Calculated properties

According to r²SCAN+rVV10, amorphous (Bi$_2$O$_3$)$_{0.379}$(PbO)$_{0.621}$ (remark: a learned potential made the glass; the cells have voids) has a specific heat capacity in the harmonic approximation at 500 K of 0.234 J g⁻¹ K⁻¹ and a specific heat capacity in the harmonic approximation at 600 K of 0.238 J g⁻¹ K⁻¹.
According to r²SCAN+rVV10, amorphous In75Sn25 oxide (remark: a learned potential made the glass) has a specific heat capacity in the harmonic approximation at 500 K of 0.419 J g⁻¹ K⁻¹ and a specific heat capacity in the harmonic approximation at 600 K of 0.431 J g⁻¹ K⁻¹.
At the r²SCAN+rVV10 level, amorphous Ge25As15Te60 (remark: a learned potential made the glass) shows a specific heat capacity in the harmonic approximation at 100 K of 0.183 J g⁻¹ K⁻¹, a specific heat capacity in the harmonic approximation at 150 K of 0.208 J g⁻¹ K⁻¹, a specific heat capacity in the harmonic approximation at 200 K of 0.219 J g⁻¹ K⁻¹, a specific heat capacity in the harmonic approximation at 250 K of 0.224 J g⁻¹ K⁻¹, a specific heat capacity in the harmonic approximation at 300 K of 0.228 J g⁻¹ K⁻¹ and a specific heat capacity in the harmonic approximation at 400 K of 0.231 J g⁻¹ K⁻¹.
At the r²SCAN+rVV10 level, amorphous Hf$_{0.59}$Al$_{0.41}$O$_{0.735}$N$_{0.706}$ (remark: a learned potential made the glass) shows a specific heat capacity in the harmonic approximation at 500 K of 0.384 J g⁻¹ K⁻¹ and a specific heat capacity in the harmonic approximation at 600 K of 0.400 J g⁻¹ K⁻¹.
According to r²SCAN+rVV10, amorphous Hf$_{0.55}$Sc$_{0.25}$Al$_{0.2}$O$_{0.71}$N$_{0.71}$ (remark: a learned potential made the glass) has a specific heat capacity in the harmonic approximation at 500 K of 0.391 J g⁻¹ K⁻¹ and a specific heat capacity in the harmonic approximation at 600 K of 0.406 J g⁻¹ K⁻¹.
According to r²SCAN+rVV10, amorphous Ge$_{36}$Te$_{39}$S$_{25}$ (remark: a learned potential made the glass) has a specific heat capacity in the harmonic approximation at 100 K of 0.201 J g⁻¹ K⁻¹, a specific heat capacity in the harmonic approximation at 150 K of 0.240 J g⁻¹ K⁻¹, a specific heat capacity in the harmonic approximation at 200 K of 0.260 J g⁻¹ K⁻¹, a specific heat capacity in the harmonic approximation at 250 K of 0.272 J g⁻¹ K⁻¹, a specific heat capacity in the harmonic approximation at 300 K of 0.279 J g⁻¹ K⁻¹ and a specific heat capacity in the harmonic approximation at 400 K of 0.286 J g⁻¹ K⁻¹.
At the r²SCAN+rVV10 level, amorphous Ta56Sc44 oxide (remark: a learned potential made the glass) shows a specific heat capacity in the harmonic approximation at 100 K of 0.148 J g⁻¹ K⁻¹, a specific heat capacity in the harmonic approximation at 150 K of 0.226 J g⁻¹ K⁻¹, a specific heat capacity in the harmonic approximation at 200 K of 0.287 J g⁻¹ K⁻¹, a specific heat capacity in the harmonic approximation at 250 K of 0.333 J g⁻¹ K⁻¹, a specific heat capacity in the harmonic approximation at 300 K of 0.367 J g⁻¹ K⁻¹ and a specific heat capacity in the harmonic approximation at 400 K of 0.411 J g⁻¹ K⁻¹.
According to r²SCAN+rVV10, amorphous In$_{15}$Ge$_{23}$Sb$_{24}$Te$_{38}$ (remark: a learned potential made the glass) has a specific heat capacity in the harmonic approximation at 500 K of 0.221 J g⁻¹ K⁻¹ and a specific heat capacity in the harmonic approximation at 600 K of 0.222 J g⁻¹ K⁻¹.